Formula; Symmetry; Case; Theory; Remark; ΔM_net [Bohr magnetons]
ordered Mg0.5Zn0.5Se; I-42d; neutral magnesium monovacancy, Mg-rich; r2SCAN+rVV10; -; 0.0
YVO3; Pnma; neutral O vacancy, site 8d at 0.19 0.56 0.69, O-rich; r2SCAN+U; -; 2
CrCaF5; C2/c; neutral calcium monovacancy, Ca-rich; r2SCAN+U; -; 0.0
CaC2; I4/mmm; neutral Ca vacancy, Ca-rich; r2SCAN; -; 0.0
HgMg2S3; Fdd2; neutral magnesium monovacancy, site 8a at 0 0 0, Mg-rich; r2SCAN; -; 0.0
CaSn2O5; P-1; neutral Sn vacancy, site 2i at 0.37 0.74 0.76, Sn-rich; r2SCAN; -; 0.0
MoCoTeO6; P2_12_12; neutral molybdenum monovacancy, Mo-rich; r2SCAN+U+rVV10; -; 0.0
Mn2PO4Cl; Pna2_1; neutral chlorine monovacancy, Cl-rich; r2SCAN+U; -; 1
Be3ZnRbF9; P-6c2; neutral beryllium monovacancy, Be-rich; r2SCAN; -; 0.0
NiSrP2O7; P2_1/c; neutral strontium monovacancy, Sr-rich; r2SCAN+U; -; 0.0
KUO3; Pm-3m; neutral O vacancy, O-rich; r2SCAN+U; -; 0.0
CaNb4O11; P6322; neutral Ca vacancy, Ca-rich; r2SCAN; -; 0.0
tetragonal SiS2; I-42d; neutral Si vacancy, Si-rich; r2SCAN; -; 0.0
Li4Al3Ge3O12I; P-43n; neutral Ge vacancy, Ge-rich; r2SCAN; ends as another defect, in which one Li atom has moved into the empty site; 0.0
CrCa2N3; P-1; neutral chromium monovacancy, Cr-rich; r2SCAN; -; 0.0